Calculated properties

Pt2PdMgO6 in Cmmm
functional: r2SCAN meta-GGA
volume of the conventional unit cell (Z = 2): 222.6 Å³

BiSCl in P3m1
functional: rev-vdW-DF2
volume of the conventional unit cell: 84.20 Å³
number of formula units Z: 1

PtNi7Si8 in P-1
functional: r2SCAN meta-GGA
volume of the conventional unit cell: 394.9 Å³
number of formula units Z: 2

Co2Cs2O5 in Cmcm
functional: r2SCAN+U
volume of the conventional unit cell (Z = 4): 796.7 Å³
volume per atom: 22.13 Å³

Ni2AgAu3 in P4/mmm
functional: r2SCAN+rVV10
volume of the conventional unit cell: 89.16 Å³
number of atoms in the cell: 6

Ni3FeS4 in P-43m
functional: DFT (PBEsol)
volume of the conventional unit cell (8 atoms): 127.9 Å³

YCu3Al2 in Cmmm
functional: DFT (PBEsol)
volume of the conventional unit cell (12 atoms): 185.4 Å³
volume per atom: 15.45 Å³

ordered Mg0.75Zn0.25S in Pm-3m
functional: DFT (PBEsol)
volume of the conventional unit cell (8 atoms): 135.7 Å³
volume per atom: 16.97 Å³

Cs2NaCaCl5 in Cmc21
functional: r2SCAN+rVV10
volume of the conventional unit cell: 1131 Å³
number of formula units Z: 4
volume per atom: 31.43 Å³

SnCu4Ag in F-43m
functional: DFT-LDA
volume of the conventional unit cell (Z = 4): 326.2 Å³
volume per atom: 13.59 Å³

PbSiAs2 in R3m
functional: PBE+D3(BJ)
volume of the conventional unit cell (hexagonal axes): 340.1 Å³
number of formula units Z: 3

FeTiO3 in R3c
functional: PET-OMat-S (machine-learned potential)
volume of the conventional unit cell (hexagonal axes): 326.2 Å³
number of formula units Z: 6
volume per atom: 10.87 Å³

Li3Te2 in P-3m1
functional: DFT-LDA
volume of the conventional unit cell: 110.0 Å³
number of atoms in the cell: 5

In4Sr in C2/m
functional: r2SCAN meta-GGA
volume of the conventional unit cell: 291.8 Å³
number of formula units Z: 2
volume per atom: 29.18 Å³

WSnO5 in I4mm
functional: DFT (PBEsol)
volume of the conventional unit cell: 261.6 Å³
number of formula units Z: 2
volume per atom: 18.69 Å³

InScS2 in R-3m
functional: DFT (PBEsol)
volume of the conventional unit cell (hexagonal axes, Z = 3): 259.0 Å³

LaNaS2 in R-3m
functional: MACE-MPA-0 (machine-learned potential)
volume of the conventional unit cell (hexagonal axes): 313.3 Å³
number of formula units Z: 3

GaCa3O in Pm-3m
functional: DFT-LDA
volume of the conventional unit cell: 101.3 Å³
number of formula units Z: 1

Heusler ScCu2Ga in Fm-3m
functional: DFT (PBEsol)
volume of the conventional unit cell: 227.2 Å³
number of atoms in the cell: 16

LaIrAl6 in P4/mmm
functional: DFT-LDA
volume of the conventional unit cell: 149.9 Å³
number of formula units Z: 1

Ti4SiCN2 in Pmm2
functional: HSE06 hybrid DFT
volume of the conventional unit cell: 102.3 Å³
number of atoms in the cell: 8
volume per atom: 12.79 Å³

RhCo2Li in P-3m1
functional: r2SCAN meta-GGA
volume of the conventional unit cell (8 atoms): 99.84 Å³

B2 CuPd
functional: SG4
volume of the conventional unit cell: 26.01 Å³
number of atoms in the cell: 2

Al3PdSr2 in P-6m2
functional: r2SCAN meta-GGA
volume of the conventional unit cell (Z = 1): 160.7 Å³